Simulation summary

Sn$_2$CuCoHf$_2$ (No. 156); PET-OMat-S (machine-learned potential); unit cell volume 111.2 Å³; number of atoms in the cell 6; volume per atom 18.54 Å³
Ba2RuGaO6 (Fm-3m, No. 225); r2SCAN (remark: not the ground state); unit cell volume 509.0 Å³; number of atoms in the cell 40; volume per atom 12.72 Å³
MgHg2STe2 (Cm); PBEsol; unit cell volume (12 atoms) 366.2 Å³
ErMn2O5 (Pbam, No. 55); r²SCAN+U; unit cell volume 344.0 Å³; number of formula units Z 4; volume per atom 10.75 Å³
LaAl2Sn2 (Fmmm); r2SCAN; unit cell volume (20 atoms) 505.6 Å³
InTi$_2$C (No. 160); PET-OMat-S (machine-learned potential); unit cell volume (hexagonal axes) 182.9 Å³; number of formula units Z 3; volume per atom 15.24 Å³
Hg2Pb2TeSe3 (Fmm2); PBEsol; unit cell volume 1123 Å³; number of formula units Z 4; volume per atom 35.10 Å³
Zr2P (Pnma); r2SCAN; unit cell volume (12 atoms) 225.2 Å³